First-principles data

r²SCAN+U predicts that Mo2Si4O23P4 [P-1] (at 300 K) has a κ-weighted median phonon speed of 2.5 km/s.
r²SCAN+rVV10 gives Tl2Mg2USe6 [C2/m] an energy above the convex hull of 60 meV/atom, an E_coh of 3.83 eV atom⁻¹, a density ρ of 6.37 g cm⁻³ and a formation energy per atom including spin-orbit coupling of -1.042 eV atom⁻¹.
r²SCAN predicts that Al3AuPt2Zr3 [P-62m] has a shear modulus of 66.4 GPa, a Young modulus of 175 GPa, a lateral contraction ratio ν of 0.31, a density ρ of 9.63 g cm⁻³, a bulk modulus (K) of 157 GPa and a universal anisotropic index of 0.52.
r²SCAN predicts that CuSrF6 [R-3m] has a magnitude of CQ(Cu) of 1.32 MHz, a highest nuclear quadrupole resonance frequency of copper of 0.659 MHz, an electric field gradient Vzz at F of 22.0 ×10²¹ V/m² and an asymmetry parameter η of the F EFG tensor of 0.23.
r²SCAN shifted to the HSE06 gap predicts that GeSiON2 [P21] has a direct absorption edge (α = 1 μm⁻¹) of 6.25 eV, a computed blueshift of the absorption onset from the bandgap of 0.75 eV, a direct absorption edge (α = 10 μm⁻¹) of 6.94 eV, an α at 589 nm (direct transitions only) of 0.00 per μm and a theoretical maximum power conversion efficiency of a 0.5 μm thick solar cell from direct absorption of 0.0 %.
HSE06 predicts that BaCs2P2O7 [P21/c] has a computed direct gap Eg^dir of 6.47 eV and a computed energy gap including spin-orbit interaction of 6.47 eV.
r²SCAN+rVV10 predicts that cubic AlSb(110) covered by tetragonal MoSi2(001) has a minimum distance across the interface d_min of 2.46 Å and an interface dipole barrier of -0.09 eV.
HSE06 with spin–orbit coupling predicts that electrons in the conduction band of Bi2Pb2Se5 [P-3m1] has an absolute Seebeck coefficient S(T = 900 K) at doping level N = 1e+19 cm⁻³ of -150 uV/K and an absolute Seebeck coefficient S(T = 900 K) at doping level N = 1e+20 cm⁻³ of -121 uV/K.
r²SCAN gives V2CoNi6 [Fmmm] a magnitude of CQ(Co) of 14.7 MHz and a highest nuclear quadrupole resonance frequency of cobalt of 3.13 MHz.
r²SCAN gives Ni2Rh2AsP [P4mm] an unscreened Drude plasma frequency ħω_p of 3.27 eV, a minimum unscreened ħω_p over polarizations of 2.94 eV, a lowest plasmon energy of 20.07 eV, a solar absorptance at zero transmittance of 48 %, a T_lum (film thickness 10 nm) of 22 % and a hyperbolic window width of 0.00 eV.
r²SCAN+U predicts that V5Ba5O14 [P1] has an E_f of -2.87 eV atom⁻¹.
r²SCAN+rVV10 predicts that IrPdSe4 [P2/m] has a 400–700 nm absorption cross section per volume of a sphere in water in the small-particle limit of 17 μm²/μm³ and a 700–1350 nm absorption cross section per volume of a sphere in water in the small-particle limit of 4.5 μm²/μm³.
r²SCAN predicts that CeLiGe2 [Pnma] has a reflectance at a wavelength of 450 nm of 47 %, a reflectance at a wavelength of 550 nm of 46 %, a reflectance at a wavelength of 633 nm of 45 % and a reflectance at a wavelength of 650 nm of 44 %.
r²SCAN gives CrW2V [P4/mmm] a B0 of 281 GPa.
r²SCAN predicts that LaCo3O6 [C2/m] (temperature: 300) has a lattice thermal conductivity along the most conductive direction at 300 K (BTE, r2SCAN) of 42.87 W m⁻¹ K⁻¹, an isotopically pure average lattice thermal conductivity at 300 K (r2SCAN, BTE) of 29.52 W m⁻¹ K⁻¹, a proportion of heat-carrying phonon scattering due to four-phonon interactions in an r2SCAN BTE calculation at 300 K of 3.5 %, a mean free path above which phonons carry half of the heat at 300 K (Boltzmann transport, r²SCAN) of 34.0 nm, a lattice thermal conductivity along the a axis at 300 K from the Boltzmann transport equation with r2SCAN of 42.87 W m⁻¹ K⁻¹ and a lattice thermal conductivity along the b axis at 300 K (BTE, r2SCAN) of 34.50 W m⁻¹ K⁻¹.
r²SCAN predicts that GaZn2Cu [Pmmn] has a Bader partial charge averaged over Cu sites of -0.22 e, a Bader partial charge averaged over Zn sites of 0.10 e and a Bader partial charge averaged over Ga sites of 0.03 e.
r²SCAN+rVV10 predicts that orthorhombic LiC(101) covered by cubic AlAs(110) has a work of separation (WoS) of 0.797 J/m², a minimum distance across the interface d_min of 1.98 Å and an interface dipole barrier of 1.44 eV.
r²SCAN gives FeSi-type RuGe an E_f of -0.26 eV atom⁻¹.
HSE06 predicts that C10H17N3PbS2 [P-1] has a computed direct gap Eg^dir of 2.89 eV, a computed energy gap including spin-orbit interaction of 2.69 eV and a computed spin-orbit-corrected direct band-gap energy of 2.69 eV.
r²SCAN gives RhV3C [C2/m] an electric field gradient Vzz at Rh of -3.42 ×10²¹ V/m², an asymmetry parameter η of the Rh EFG tensor of 0.41, an electric field gradient Vzz at C of 0.43 ×10²¹ V/m² and an asymmetry parameter η of the C EFG tensor of 0.80.
HSE06 with spin–orbit coupling gives electrons in monoclinic LiVO3 [C2/c] (remark: The electrons are so heavy that they may hop rather than move in bands, which the calculation assumes) a (S²σ/τ)_max at T = 300 K of 8.6 ×10¹⁰ W/(m K² s), a (S²σ/τ)_max at T = 600 K of 12 ×10¹⁰ W/(m K² s) and a (S²σ/τ)_max at T = 900 K of 13 ×10¹⁰ W/(m K² s).
r²SCAN predicts that NpPa2O6 [P-3m1] has a spontaneous magnetization of 0.094 T and a spin polarization at the Fermi level of 99 %.
HSE06 gives CdCa3O4 [Pmmm] an E_f of -2.52 eV atom⁻¹.
r²SCAN+rVV10 gives tetragonal Bi2O2Se(101) covered by trigonal Ag2F(01-11) (remark: this method failed a lab check: work of separation) a work of separation (WoS) of 0.768 J/m².